film of potassium oxide (110) on zinc telluride (110) / r2SCAN+rVV10 / work of interfacial separation 1.13 J m-2 / shortest film–substrate distance 1.90 Å / dipole-induced potential shift at the interface -3.44 eV
Pd5Al3 intermetallic in Pbam / isotropic Eliashberg theory in r2SCAN / superconducting Tc within the isotropic approximation to Eliashberg theory 0.0 K
Rb2IF7 in C2/c / r²SCAN / mean Bader charge on rubidium atoms 0.93 e / mean Bader charge on iodine atoms 3.10 e / mean Bader charge on fluorine atoms -0.71 e
U2Co3Ge (uranium cobalt germanide) in P63/mmc / r²SCAN / magnetic moment per atom 0.0 μB/atom
PdCrF6 (palladium chromium fluoride) in P-1, at T = 300 K / r2SCAN+U / lattice thermal conductivity κL of an individual 100 nm crystallite along the a axis 6.9 W/m-K / lattice thermal conductivity along the b axis within a single 100 nm grain 5.7 W/m-K / lattice thermal conductivity along the c axis within a single 100 nm grain 8.8 W/m-K
CaHf2N3 (calcium hafnium nitride) in Immm / r²SCAN / absorptive part of the interband relative permittivity at 3 eV 4.5 / absorptive part of the interband relative permittivity at 5 eV 6.0
BaCaAu2Zn2 intermetallic in P-3m1 / r²SCAN / ε1 at 633 nm -7.0 / ε″(633 nm) 15
YRh5InAs2 (yttrium rhodium indium arsenide) in P4/mmm / r²SCAN / volume per atom 16 A^3/atom
Ag3Mo3O9(AsO4) in P-1 / r²SCAN / effective mass of holes at an angle of 11° to [011] 7.9 m0 / effective mass of holes at an angle of 4° to [01−1] 25 m0
FeNi12Cu3 intermetallic in P4/mmm / r²SCAN / ΔHf 0.0 eV per atom
Ti4FeCo3 intermetallic in P4/mmm / r²SCAN / color coordinate L* 77 / colour parameter a* -1 / CIELAB yellow-blue coordinate b* 0.00 / CIE 1976 a,b chroma 1
TaRuO4 (tantalum ruthenium oxide) in Cmmm / GGA-PBEsol (remark: doubtful; without LO-TO splitting) / ω_max(Γ) 711 cm⁻¹
film of PdP2O6 (210) on tetragonal barium titanate (100) / r2SCAN+rVV10 / work of interfacial separation 0.769 J m-2 / shortest film–substrate distance 2.00 Å / dipole-induced potential shift at the interface 0.727 eV
holmium tritelluride (HoTe3) in Cmcm / r2SCAN+rVV10 / Te–Te nearest-neighbor distance 3.04 Å / shortest Ho–Te bond length 3.16 Å
TlAgSeO4 in I-4 / r²SCAN / energy above the hull (EAH) 44 meV per atom / energy of cohesion 3.37 eV per atom / mass density 5.78 g/cc / formation enthalpy with spin-orbit coupling -0.654 eV per atom
MgCo6SbAs3 in P-6m2, 121Sb Mössbauer spectrum / r²SCAN / Sb isomer shift δ (vs. InSb) 3.17 mm/s / e²qQ for Sb 1.48 mm/s / principal component of the electric field gradient at the antimony site -3.37 ×10²¹ V/m² / quadrupole asymmetry parameter for antimony 0.03
LiLaCl4 (lithium lanthanum chloride) in I41/a / r2SCAN+rVV10 shifted to the HSE06 gap / threshold energy for direct absorption of 1 per micrometer 6.32 eV / computed optical absorption onset relative to Eg 0.11 eV / threshold energy for direct absorption of 10 per micrometer 6.39 eV / absorption coefficient at 589 nm from direct transitions 0.00 per μm / ideal solar cell efficiency for a 0.5 μm thick absorber with direct absorption only 0.0 %
CaZrTi2O7 in C2 / r²SCAN / shortest Ti–O bond length 1.81 Å / shortest Zr–O bond length 2.06 Å / shortest Ca–O bond length 2.23 Å
Ta4GeP in P4/mcc / r²SCAN / absorptive part of the interband relative permittivity at 3 eV 20 / absorptive part of the interband relative permittivity at 5 eV 11
T-yttrium tantalate, yttrium-site vacancy / r2SCAN with HSE06 band edges (remark: further charges may be stable) / (2-/0) CTL above the VBM 1.11 eV / (2-/0) CTL below the CBM 4.95 eV / (3-/2-) CTL above the VBM 1.26 eV / (3-/2-) CTL below the CBM 4.79 eV
Zr3NbN3 (zirconium niobium nitride) in Cmcm / r²SCAN / mean Bader atomic volume of zirconium 12.7 Å³ / mean Bader atomic volume of niobium 19.0 Å³ / mean Bader atomic volume of nitrogen 12.0 Å³
Sr2Al2GeO7 in P21 / r²SCAN / dimensionless Fröhlich coupling strength for electrons 2.39 / electron-polaron binding energy Eb 139 meV / electron effective mass including polaronic renormalisation 0.72 m0 / hole Fröhlich coupling constant 9.18 / average longitudinal optical (LO) phonon energy 57 meV
Na2ThP2 in P-3m1, (10-11) surface, 10.1 Å film / GGA-PBEsol / conduction band minimum below the vacuum level 2.2 eV
Rb3YSb2O6 in P-3m1 / r²SCAN / shortest Sb–O bond length 1.94 Å / shortest Y–O bond length 2.27 Å / shortest Rb–O bond length 3.01 Å